Task: estimate the r2SCAN+rVV10 result for ScIn₂Se₄ (No. 166).
Answer: absorption of a small sphere in water (400 to 700 nm) 3.8 μm²/μm³ and absorption of a small sphere in water (700 to 1350 nm) 7.3 μm²/μm³

Task: estimate the r2SCAN+U result for Rb2InNpBr6 (P21/c).
Answer: site moments (Np) 3.77 μB

Q: What does HSE06 give for Ag₃CrF₆ (No. 167)?
A: The computed band gap is 3.5 eV.

Q: What does HSE06 give for ordered In₀.₂Ga₀.₈Sb₀.₆P₀.₄ (No. 44)?
A: The mean electron mass is 0.06 electron masses.

Task: estimate the HSE06 result for the N_O-Sn_In complex in InGaZnO₄ (No. 10) (an ordered alloy) (remark: N_O–Sn_In(+5) may not be converged; N_O(+4) may not be converged).
Answer: binding energy (positive if they attract) (N_O(+4) + Sn_In(+1) → N_O–Sn_In(+5)) -1.28 eV

Q: What does r2SCAN give for Ti₃Mn₂Ru (No. 123)?
A: The resistivity times mean free path along worst axis is 22.3 ×10⁻¹⁶ Ω m² and the spin polarisation of current is -39 %.

Q: What does r2SCAN give for Pd₂AgGa₈ (No. 12)?
A: The reflectance (450 nm) is 73 %, the reflectance (550 nm) is 72 %, the reflectance (633 nm) is 73 % and the reflectance (650 nm) is 73 %.

Task: estimate the r2SCAN result for Ag5SbS4 (Immm).
Answer: field gradient Vzz (Sb) -1.21 ×10²¹ V/m², field gradient's asymmetry (Sb) 0.12, quadrupole coupling size (Sb) 15.9 MHz and highest NQR line (Sb) 4.75 MHz

Task: estimate the r2SCAN result for LaIrPtAl₂(001) surface (No. 129) (top layer Pt, then 2 Al).
Answer: work function 4.6 eV

Task: estimate the r2SCAN+U result for AgUF₆ (No. 132) (remark: the magnetic order is undecided).
Answer: largest atomic moment 0.89 μB, magnetisation 0.00 T and lead of parallel spins over the best other order 0.0 meV per magnetic atom

Task: estimate the r2SCAN result for Mg₂Cu₇Al₁₂ (No. 174).
Answer: permittivity at 633 nm (ε1) -19 and permittivity at 633 nm (ε2) 30

Q: What does r2SCAN with spin–orbit coupling give for C₉H₁₅F₃O₃ (No. 173)?
A: The valence spin splitting is 1 meV and the conduction spin splitting is 0.00 meV.

Task: estimate the r2SCAN result for MgBe₂Se₃ (No. 9).
Answer: lattice thermal conductivity along a at 300 K by the Boltzmann equation in r2SCAN 20.05 W/(m K), lattice thermal conductivity along b at 300 K by the Boltzmann equation in r2SCAN 18.99 W/(m K), lattice thermal conductivity along c at 300 K by the Boltzmann equation in r2SCAN 19.33 W/(m K), free path beyond which half of the heat is carried at 300 K by the Boltzmann equation in r2SCAN 150.4 nm, mean lattice thermal conductivity with one isotope of each element at 300 K by the Boltzmann equation in r2SCAN 21.55 W/(m K) and share of the heat-carrying phonons' scattering that is by four-phonon collisions at 300 K by the Boltzmann equation in r2SCAN 6.0 %

Task: estimate the r2SCAN result for TiSiO₄ (No. 141) (no spin).
Answer: density 4.00 g/cm³ and cohesive energy 6.51 eV/atom

Task: estimate the r2SCAN+rVV10 result for AgAlTeSe (Cc).
Answer: mean phonon frequency (Ag) 76 cm-1, mean phonon frequency (Al) 295 cm-1, mean phonon frequency (Te) 111 cm-1 and mean phonon frequency (Se) 149 cm-1

Q: What does r2SCAN give for CaMg₂Ti₂O₇ (No. 36)?
A: The rms displacement along one axis at 298 K (Ca) is 0.078 Å, the rms displacement along one axis at 298 K (Mg) is 0.080 Å, the rms displacement along one axis at 298 K (Ti) is 0.066 Å and the rms displacement along one axis at 298 K (O) is 0.075 Å.